Simulation summary

orthorhombic Mg<sub>2</sub>Ni<sub>2</sub>Al (No. 71) was studied in PBEsol+DMFT, where its electronic heat capacity coefficient γ equals 5.925 mJ/(mol K²). Within r2SCAN+rVV10, C6H12MnN8O2 (C2/c) is found to have a vibrational entropy (50 K) of 46 J/(mol K), a vibrational entropy (100 K) of 128 J/(mol K), a vibrational entropy (200 K) of 264 J/(mol K), a vibrational entropy (298 K) of 377 J/(mol K), a vibrational entropy (600 K) of 650 J/(mol K) and a vibrational entropy (1000 K) of 916 J/(mol K). tetragonal Hf<sub>3</sub>Pt<sub>12</sub>Sn (No. 123) was studied in r2SCAN, where its energy above hull equals 0.0 meV/atom, its cohesive energy equals 6.63 eV/atom, its states at Fermi level equals 0.13 per eV per atom, its unenhanced Sommerfeld coefficient equals 4.8 mJ/(mol K²), its density equals 19.25 g/cm³ and its formation energy with spin-orbit coupling equals -0.938 eV/atom. Within r2SCAN, orthorhombic Zr<sub>6</sub>IrPd<sub>5</sub> (No. 71) is found to have an energy above hull of 85 meV/atom, a cohesive energy of 5.81 eV/atom, a states at Fermi level of 0.93 per eV per atom, an unenhanced Sommerfeld coefficient of 26.2 mJ/(mol K²), a density of 9.49 g/cm³ and a formation energy with spin-orbit coupling of -0.658 eV/atom.